hexagonal Mn$_{5}$Ru (No. 189) was studied in PET-OMat-S (machine-learned potential), where its elastic stiffness constant C$_{44}$ equals 99.54 GPa, its Poisson's ratio (Hill) equals 0.304, its isotropic aggregate V$_{P}$ equals 6.265 km/s, its S-wave velocity of the polycrystalline material equals 3.327 km/s and its Debye characteristic temperature from elastic data equals 494.4 K.
Within r²SCAN, tetragonal ScPt$_{2}$Cd (No. 119) is found to have a volume of 17.0 Å3/atom.
KLaTe2 (R-3m) was studied in r2SCAN+rVV10, where its n(K 3p) per atom summed over filled states equals 6.0, its band center ε_3p − E$_{VBM}$ of occupied K states equals -13.35 eV, its n(La 5d) per atom summed over filled states equals 1.8, its n(La 4f) per atom summed over filled states equals 0.2, its band center ε_4f − E$_{VBM}$ of occupied La states equals -0.69 eV and its n(Te 5s) per atom summed over filled states equals 1.7.
hexagonal NbMo$_{3}$Co$_{3}$ (No. 187) (-2.25% uniaxial strain along [11-20]) was studied in HSE06, where its average DOS within approximately ±0.2 eV of the Fermi level equals 0.621 states/eV per atom.
Within r2SCAN with HSE06 band edges, fluorine substituting for oxygen in monoclinic Pb$_{4}$O(BO$_{3}$)(PO$_{4}$) (No. 14) (site 4e at 0.21 0.72 0.16, in the growth that favours it most) (remark: further charges may be stable) is found to have a formation energy in the +1 charge state with the Fermi level at the valence band maximum of -1.98 eV and a formation energy in the -1 charge state with the Fermi level at the valence band maximum of 3.80 eV.
Within phonons alone in r2SCAN, at 300 K, D03 Cu$_{3}$Al is found to have a r2SCAN electron mean free path at room temperature, including any spin-orbit correction of 16.7 nm and a resistivity due to electron-phonon scattering at room temperature of 4.42 micro-ohm cm.
Sr2Cu3O2Se2 (I4/mmm) was studied in r²SCAN, where its n(Cu 3d) per atom summed over filled states equals 9.6, its occupied Cu 3d band center relative to the Fermi level equals -2.34 eV, its n(O 2p) per atom summed over filled states equals 5.3, its occupied O 2p band center relative to the Fermi level equals -3.63 eV, its n(Se 4p) per atom summed over filled states equals 5.1 and its occupied Se 4p band center relative to the Fermi level equals -3.57 eV.
Within r2SCAN+rVV10, the hexagonal MoTe$_{2}$(0001)/As$_{2}$Te$_{3}$(001) interface is found to have an ideal work of separation of 0.280 J m⁻², a shortest interfacial contact distance of 3.41 Å and an interfacial dipole energy of -0.119 eV.
Within r2SCAN+rVV10 with HSE06 band edges, a film of NiB(110) on SrTiN$_{2}$(001) (remark: this method failed a lab check: a barrier's change between two metals on one substrate) is found to have an electron Schottky barrier of 0.47 eV and a hole Schottky barrier of 1.44 eV.
the (0001) rhombohedral SrNi$_{4}$O$_{8}$ surface (No. 166) was studied in r2SCAN+U, where its NH$_{3}$ adsorption energy (ΔE$_{ads}$) at a cationic metal or metalloid center equals -1.12 eV.
Within r2SCAN+SOC, cubic MgHfCo$_{2}$ (No. 225) is found to have a m$_{L}$(Co) with spins along the c direction of 0.063 μ_B and an orbital moment μ$_{L}$ of Co for spins parallel to the a axis of 0.047 μ_B.
Within PBEsol, rhombohedral BaPdZnAl (No. 160) is found to have a resistivity ρ at 300 K of 44.0 micro-ohm cm.
Within r²SCAN, monoclinic GeSiS$_{3}$ (No. 14) is found to have an average electron effective mass of 0.59 m_0.
rhombohedral ordered Mg$_{0.4}$Zn$_{0.6}$Se$_{0.6}$Te$_{0.4}$ (No. 160) was studied in HSE06, where its calculated smallest direct gap equals 1.443 eV.
Electrons in In2GaAs3 (I-4m2) was studied in r2SCAN+SOC (remark: The undoped crystal's own electrons and holes change the coefficient by 10 μV/K or more up to 10¹⁸ per cm³ at 600 K and up to 10¹⁸ at 900 K, and the second set's often at heavier doping and lower temperature too. Those values hang on the gap, and on giving electrons and holes the same relaxation time. r2SCAN usually makes a gap too narrow. HSE06 gives these bands a gap of 0.49 eV), where its maximum power factor divided by relaxation time at 900 K equals 4.2 ×10¹⁰ W/(m K² s).
orthorhombic PbSi$_{3}$CGe$_{3}$ (No. 38) was studied in HISS, where its average DOS within approximately ±0.2 eV of the Fermi level equals 0.182 states/eV per atom.
Within r²SCAN, monoclinic La$_{4}$Pt$_{3}$Cu (No. 6) is found to have a worst-axis ρ$_{0λ}$ of 21.5 ×10⁻¹⁶ Ω m².
Within r²SCAN, tetragonal AgMgVO$_{4}$ (No. 82) is found to have a position of the strongest infrared absorption band of 809 cm⁻¹, a band strength A of the most intense IR absorption of 1974 km/mol, a total IR intensity of 4530 km/mol and a largest ω$_{LO}$ among the polar modes of 914 cm⁻¹.
Within r2SCAN+rVV10, triclinic Rb$_{2}$PbO$_{2}$ (No. 2) is found to have a hydrostatic pressure coefficient of the energy gap of 5.2 meV/GPa, a calculated dE_g/d ln V of -0.12 eV, a calculated logarithmic volume derivative of the minimum direct bandgap of -0.12 eV and a bulk modulus of 23.3 GPa.
rhombohedral sodium lanthanum titanate (No. 146) was studied in r²SCAN, where its calculated band-gap energy equals 2.71 eV.
Within PBEsol, iron substituting for molybdenum in rocksaline MgMoN$_{2}$ (1 in 8) is found to have a ΔE$_{sub}$ of 3.84 eV.
TlCdBr2Cl (P4/mmm) was studied in r2SCAN+rVV10, where its energy above the convex hull equals 80 meV atom⁻¹, its cohesive energy per atom equals 2.66 eV/atom, its ρ$_{calc}$ equals 5.63 g/cc and its ΔH$_{f}$ (incl. SOC) equals -1.027 eV/atom.
monoclinic TiIrSe$_{4}$ (No. 12) was studied in r2SCAN+rVV10, where its plasma energy equals 2.18 eV, its r.m.s. Fermi speed equals 2.86 ×10⁵ m/s, its resistivity–mean free path product (ρλ) equals 31.8 ×10⁻¹⁶ Ω m², its smallest principal plasma frequency equals 1.42 eV, its largest principal plasma frequency equals 2.89 eV and its figure of merit ρλ along the optimal transport axis equals 18.2 ×10⁻¹⁶ Ω m².
Within HSE06, Ru3AsP (P3m1) (3 + 3 superlattice) is found to have a calculated band-gap energy of 0.00 eV.
tetragonal NbRh$_{4}$Pt$_{4}$ (No. 139) was studied in r²SCAN, where its elastic shear modulus equals 130 GPa, its Young's modulus E equals 335 GPa, its ν equals 0.29, its ρ$_{calc}$ equals 16.1 g/cc, its bulk modulus equals 270 GPa and its universal anisotropy equals 0.24.
triclinic C$_{16}$H$_{12}$FIO$_{3}$S (No. 2) was studied in r2SCAN+rVV10, where its energy above the convex hull equals 250 meV atom⁻¹, its cohesive energy per atom equals 5.05 eV/atom, its ρ$_{calc}$ equals 1.95 g/cc and its ΔH$_{f}$ (incl. SOC) equals -0.190 eV/atom.
Hole transport in trigonal W$_{3}$Se$_{2}$S$_{4}$ (No. 156) was studied in r2SCAN+SOC (remark: The undoped crystal's own electrons and holes change the coefficient by 10 μV/K or more up to 10¹⁹ per cm³ at 900 K, and the second set's often at heavier doping and lower temperature too. Those values hang on the gap, and on giving electrons and holes the same relaxation time. r2SCAN usually makes a gap too narrow. HSE06 gives these bands a gap of 1.06 eV), where its thermopower at room temperature for a doping level of 1e+18 cm⁻³ equals 440 μV K⁻¹, its thermopower at room temperature for a doping level of 1e+19 cm⁻³ equals 242 μV K⁻¹, its thermopower at room temperature for a doping level of 1e+20 cm⁻³ equals 67 μV K⁻¹ and its thermopower at room temperature for a doping level of 1e+21 cm⁻³ equals 32 μV K⁻¹.
hexagonal CaCuAu (No. 187) was studied in r²SCAN, where its 400–700 nm absorption cross section per volume of a sphere in water in the small-particle limit equals 22 μm²/μm³ and its 700–1350 nm absorption cross section per volume of a sphere in water in the small-particle limit equals 12 μm²/μm³.
monoclinic MnHPO$_{3}$ (No. 14) was studied in HSE06, where its calculated band-gap energy equals 5.71 eV.
Within r2SCAN+rVV10, monoclinic Ag$_{2}$P$_{2}$O$_{5}$F$_{2}$ (No. 15) is found to have a C44 of 5.8 GPa, a C55 of 16.3 GPa, a C66 of 11.0 GPa, a C15 of -2.7 GPa, a C25 of -3.9 GPa and a C35 of -4.9 GPa.
monoclinic NbW$_{4}$ (No. 12) was studied in r²SCAN, where its worst-axis ρ$_{0λ}$ equals 10.1 ×10⁻¹⁶ Ω m².
Within r2SCAN+rVV10, monoclinic Y$_{6}$AgTe$_{5}$ (No. 12) is found to have a real part of the dielectric function at 633 nm of -0.15 and an ε$_{2}$ at 633 nm of 7.0.